Calculated properties

* C$_{12}$H$_6$N$_4$O$_2$Zn in Pc: r²SCAN+rVV10 shifted to the HSE06 gap principal refractive index at 589 nm (48° from a) 1.58, n(589 nm) at 38° from c 2.06, index of refraction along b at a wavelength of 589 nm 2.37
* YScMn$_2$Si$_2$ in P4mm: r²SCAN ħω_p 1.42 eV, Fermi velocity v$_F$ (rms) 1.63 ×10⁵ m/s, interconnect figure of merit ρλ 41.9 ×10⁻¹⁶ Ω m², minimum plasma energy ħω_p 1.33 eV, largest principal plasma frequency 1.58 eV, ρλ product along the best axis 35.3 ×10⁻¹⁶ Ω m²
* cubic Ta$_3$Al$_2$C(100)/tetragonal SnO$_2$(100), lattice match 2: r²SCAN+rVV10 shortest nearest-neighbor distance across the interface 1.76 angstrom, interfacial dipole -1.84 eV
* AgCu$_2$MnSe$_4$ in I-42m, Cd atom occupying an Ag lattice site (Cd$_\text{Ag}$), sublattice concentration 1/4: OFR2 density of states within about 0.4 eV of the Fermi energy 0.533 states/eV per atom, spin polarisation in the vicinity of the Fermi level 45.85 %, total magnetic moment per cell 9.114 μ_B, maximum atom-resolved spin moment 3.209 μ_B